Simulation summary

r2SCAN gives beta-Li3TaO4 in C2/c an energy above hull of 0.0 meV/atom, a cohesive energy of 5.72 eV/atom, a density of 5.93 g/cm³ and a formation energy with spin-orbit coupling of -2.709 eV/atom.

r2SCAN predicts that CsSrNbO$_4$ in P2$_1$/m has an energy above hull of 76 meV/atom, a cohesive energy of 5.71 eV/atom and a density of 4.01 g/cm³.

r2SCAN gives KNbSi2O7 in P4bm an energy above hull of 0.0 meV/atom, a cohesive energy of 6.26 eV/atom and a density of 3.19 g/cm³.

r²SCAN+rVV10 predicts that B1 lead monoselenide has an energy above hull of 0.0 meV/atom, a cohesive energy of 3.57 eV/atom, a density of 8.21 g/cm³ and a formation energy with spin-orbit coupling of -0.563 eV/atom. Experiment gives it a cohesive energy of 523 kJ/mol, or 2.71 eV per atom (heats of formation), a density of 8.3 g/cm³ (rock salt, 300 K) and a formation enthalpy of -25.1 kcal/mol (298 K, hot-zone calorimetry).

r2SCAN gives CeAc$_2$N$_3$ in Cmc2$_1$ an energy above hull of 47 meV/atom, a cohesive energy of 5.61 eV/atom, a density of 7.55 g/cm³ and a formation energy with spin-orbit coupling of -1.385 eV/atom.

r²SCAN+U gives Ca$_2$CoNpO$_6$ in P2$_1$/c an energy above hull of 7 meV/atom, a density of 6.20 g/cm³ and a formation energy with spin-orbit coupling of -2.986 eV/atom.

r²SCAN+rVV10 gives Li$_2$NpPuBr$_8$ in P-1 an energy above hull of 71 meV/atom, a cohesive energy of 3.78 eV/atom, a density of 5.16 g/cm³ and a formation energy with spin-orbit coupling of -1.773 eV/atom.

r2SCAN predicts that CdRh$_2$O$_4$ in Fd-3m has an energy above hull of 0.0 meV/atom, a cohesive energy of 4.38 eV/atom and a density of 7.46 g/cm³.

r2SCAN gives MgTh$_8$S$_{17}$ in C2/m an energy above hull of 0.0 meV/atom, a cohesive energy of 6.09 eV/atom, a density of 6.37 g/cm³ and a formation energy with spin-orbit coupling of -2.265 eV/atom.

r2SCAN gives Pd$_3$Se$_2$S in P4$_2$/mbc an energy above hull of 0.0 meV/atom, a cohesive energy of 3.80 eV/atom and a density of 7.35 g/cm³.

r²SCAN+U predicts that Bi$_{17}$W$_3$O$_{33}$ in P1 has an energy above hull of 53 meV/atom and a density of 9.01 g/cm³.

r2SCAN predicts that BiSc(PO$_4$)$_2$ in P-3m1 has an energy above hull of 93 meV/atom, a cohesive energy of 5.52 eV/atom, a density of 4.72 g/cm³ and a formation energy with spin-orbit coupling of -2.486 eV/atom.

r²SCAN+U+rVV10 predicts that MnSO$_3$·3H$_2$O in P2$_1$2$_1$2$_1$ has an energy above hull of 30 meV/atom and a density of 2.47 g/cm³. When MnSO3(H2O)3 (gravegliaite, Pnma) is measured, the density is 2.39 g/cm³ (single crystal, calculated from X-ray cell).

r²SCAN+rVV10 predicts that C$_{11}$H$_{13}$NO$_3$ in P-1 has an energy above hull of 147 meV/atom, a cohesive energy of 4.89 eV/atom and a density of 1.43 g/cm³.

r²SCAN+rVV10 gives ScIBr$_3$ in P-1 an energy above hull of 59 meV/atom, a cohesive energy of 3.53 eV/atom, a density of 3.62 g/cm³ and a formation energy with spin-orbit coupling of -1.501 eV/atom.

r²SCAN+rVV10 predicts that CsK$_3$Ag$_2$As$_2$ in Pm has an energy above hull of 18 meV/atom, a cohesive energy of 2.47 eV/atom and a density of 4.15 g/cm³.

r²SCAN+rVV10 gives RbGe$_3$P$_3$ in Pmc2$_1$ an energy above hull of 16 meV/atom, a cohesive energy of 3.62 eV/atom and a density of 3.57 g/cm³.

r2SCAN predicts that Ba$_2$Pu$_3$O$_8$ in C2/m has an energy above hull of 92 meV/atom, a cohesive energy of 6.11 eV/atom, a density of 7.68 g/cm³ and a formation energy with spin-orbit coupling of -3.334 eV/atom.

r2SCAN predicts that Ra$_2$AcRuO$_6$ in R-3 has an energy above hull of 0.0 meV/atom, a cohesive energy of 5.53 eV/atom, a density of 8.65 g/cm³ and a formation energy with spin-orbit coupling of -2.548 eV/atom.

r²SCAN+U predicts that Rb$_3$FeO$_3$ in C2/m has an energy above hull of 0.0 meV/atom and a density of 4.23 g/cm³.

r2SCAN gives Na$_2$CaHgF$_6$ in R3 an energy above hull of 38 meV/atom, a cohesive energy of 3.90 eV/atom, a density of 4.54 g/cm³ and a formation energy with spin-orbit coupling of -2.895 eV/atom.

r²SCAN+rVV10 gives Cs$_3$CdI$_5$ in Pnma an energy above hull of 0.0 meV/atom, a cohesive energy of 2.67 eV/atom, a density of 4.42 g/cm³ and a formation energy with spin-orbit coupling of -1.439 eV/atom.

r2SCAN gives EuSi$_7$N$_{10}$ in Pc an energy above hull of 27 meV/atom, a cohesive energy of 5.89 eV/atom and a density of 3.82 g/cm³.

r²SCAN+rVV10 gives CsCaSb in P4/nmm an energy above hull of 0.0 meV/atom, a cohesive energy of 2.96 eV/atom, a density of 3.83 g/cm³ and a formation energy with spin-orbit coupling of -1.032 eV/atom.